SG4 gives Sn7C3 (Imm2, no. 44) a cell volume V of 437.8 Å³, a number of atoms in the cell of 20 and a volume per atom of 21.89 Å³.
r²SCANh gives Magnéli phase V4O7 a cell volume V of 220.9 Å³ and a number of atoms in the cell of 22.
N12 gives Hg5BeS3Se3 (P3m1, no. 156) a cell volume V (12 atoms) of 306.1 Å³ and a volume per atom of 25.51 Å³.
r2SCAN gives Ba5Pt2Au5 (C2/m, no. 12) a cell volume V of 724.3 Å³, a number of atoms in the cell of 24 and a volume per atom of 30.18 Å³.
r²SCAN+rVV10 predicts that TiGeSi2O8 (P-4m2, no. 115) has a cell volume V of 140.2 Å³ and a number of formula units Z of 1.
PBEsol predicts that Ti5RuAl10 (P4mm, no. 99) has a cell volume V (16 atoms) of 244.8 Å³.
r2SCAN gives Ca13Ir2 (P-1, no. 2) a cell volume V of 575.1 Å³ and a number of formula units Z of 1.
r2SCAN gives sodalite-type Sr4Al6O12Se a cell volume V of 809.1 Å³ and a number of formula units Z of 2.
PBEsol predicts that NbV5C4 (P4/m) has a cell volume V (Z = 1) of 95.88 Å³.
SevenNet-0 (machine-learned potential) gives Ca2Ge3O8 (C2/m, no. 12) a cell volume V (26 atoms) of 314.7 Å³.
PET-OMAD-S (machine-learned potential) predicts that TaRuCoAl (P4mm, no. 99) has a cell volume V (Z = 1) of 54.35 Å³.
TM predicts that Sc2PSe (P4/mmm, no. 123) has a cell volume V (4 atoms) of 76.67 Å³.